First-principles data

According to r²SCAN+rVV10, CuPd3Ni4 [#166] has a total spin moment of 4.02 μB/formula unit.
At the r²SCAN+U level, MnPt3O4 [#65] shows a total spin moment of 0.00 μB/formula unit.
At the r2SCAN meta-GGA level, Ti3Ta2C4 [#12] shows a total spin moment of 0.00 μB/formula unit.
At the HSE06 hybrid DFT level, MnPtPdCu [#216] (remark: not the ground state) shows a total spin moment of 4.75 μB/formula unit.
According to r2SCAN meta-GGA, Ba4InTaO8 [#65] has a total spin moment of 0.00 μB/formula unit.
According to r2SCAN meta-GGA, MnIr3Al2 [P4/mmm] has a total spin moment of 0.00 μB/formula unit.
At the DFT (PBE) level, Gd3AlB [#221] (remark: another spin order may be lower) shows a total spin moment of 21.69 μB/formula unit.
At the r2SCAN meta-GGA level, CoIr [#187] shows a total spin moment of 2.6 μB/formula unit.
At the WC level, Fe2GeO5 [#63] (remark: other calculations of this phase find no net moment) shows a total spin moment of 9.42 μB/formula unit.
At the r2SCAN meta-GGA level, In4Hf3O12 [#146] shows a total spin moment of 0.00 μB/formula unit.
According to r2SCAN meta-GGA, MnCo7As24 [R-3] has a total spin moment of 1.99 μB/formula unit.
At the PBE+D3(BJ) level, TiMo2ReS8 [#156] (remark: another spin order may be lower) shows a total spin moment of 0.57 μB/formula unit.
At the r2SCAN meta-GGA level, ZrTiNb2 [F-43m] shows a total spin moment of 1.6 μB/formula unit.
At the r2SCAN meta-GGA level, α-ThNi2P2 shows a total spin moment of 0.00 μB/formula unit.
According to DFT (PBE), LiCo6Ge6 [#191] has a total spin moment of 0.00 μB/formula unit.
At the HSE06 hybrid DFT level, Rb3SrNb4(PO4)8 [#12] (remark: the magnetic order is undecided) shows a total spin moment of 1.00 μB/formula unit.
At the DFT (PBE) level, double perovskite Sr2LuBiO6 shows a total spin moment of 0.00 μB/formula unit.
At the BLYP level, Nb2VN3 [#139] (remark: another spin order may be lower) shows a total spin moment of 0.85 μB/formula unit.
At the r2SCAN meta-GGA level, RbNiF4 [#140] (remark: the magnetic order is undecided) shows a total spin moment of 1.00 μB/formula unit.
At the r2SCAN meta-GGA level, K2MgSn [Cmcm] shows a total spin moment of 0.00 μB/formula unit.
According to r2SCAN meta-GGA, Mg2Ir2Al [#139] has a total spin moment of 0.00 μB/formula unit.
At the DFT (PBE) level, ThAs2O7 [#194] shows a total spin moment of 0.00 μB/formula unit.
At the DFT-LDA level, MoCrSb4 [P2/m] shows a total spin moment of 0.00 μB/formula unit.
According to DFT (PBEsol), TiCo5In2N2 [#139] (remark: another spin order may be lower) has a total spin moment of 4.86 μB/formula unit.